Simulation summary

BaCaHf2O6 [Pmm2]
functional: LDA
volume of the unit cell (10 atoms): 136.1 Å³

Mg3MoN4 [C2/m]
functional: r²SCAN
volume of the unit cell (32 atoms): 389.8 Å³

CoCsMnO4 [R3]
functional: r²SCAN+U
volume of the unit cell (hexagonal axes, Z = 3): 396.5 Å³

B2 CoFe [Pm-3m]
functional: GGA-PBE
volume of the unit cell: 22.95 Å³
number of atoms in the cell: 2

CuPtY2 [Amm2]
functional: BEEF-vdW
volume of the unit cell (Z = 2): 178.7 Å³

CrGeTm [P4/nmm]
functional: r²SCAN
volume of the unit cell: 116.9 Å³
number of formula units Z: 2

Cd5S4Se [R3m]
functional: GGA-PBE
volume of the unit cell (hexagonal axes): 804.3 Å³
number of atoms in the cell: 30

AlCl3N4 [C2/c]
functional: r²SCAN+D4
volume of the unit cell: 747.2 Å³
number of formula units Z: 4
volume per atom: 23.35 Å³

Sn2GeI6 [Fddd]
functional: r²SCAN+rVV10
volume of the unit cell: 2858 Å³
number of atoms in the cell: 72

Cs2MgGe [Cmcm]
functional: HSE
volume of the unit cell (16 atoms): 692.4 Å³

CeSSe [Immm]
functional: r²SCAN
volume of the unit cell (12 atoms): 302.3 Å³
volume per atom: 25.19 Å³

BInP2 [P-4m2]
functional: MS2
volume of the unit cell (Z = 2): 141.4 Å³